Calculated properties

Q: What does hybrid DFT (HSE06) give for Sr3CaO4 (space group Imm2)?
A: The calculated band gap is 4.07 eV.

Q: What does HISS give for Zr2NiGeSi (space group C2/m) (-1.2% biaxial strain in the (001) plane)?
A: The calculated band gap is 0.00 eV.

Task: estimate the DFT (r2SCAN) result for the (100) surface plane of SrPdAuAs₂ (space group P4/nmm, no. 129) (8.9 Å film).
Answer: calculated band gap 0.00 eV

Q: What does hybrid DFT (HSE06) give for CsBiSiS4 (space group P21/c)?
A: The calculated band gap is 3.27 eV.